| crystal | symmetry | method | result |
|---|---|---|---|
| CNPTi3 | P-3m1, no. 164 | r2SCAN | states at the Fermi level per eV per atom of its element (Ti 3d) 0.37; states at the Fermi level per eV per atom of its element (C 2p) 0.028; states at the Fermi level per eV per atom of its element (P 3p) 0.061; states at the Fermi level per eV per atom of its element (N 2p) 0.089 |
| C2CrGa2Nb3 | P3m1, no. 156 | r2SCAN | interband ε2 (3 eV) 18; interband ε2 (5 eV) 14 |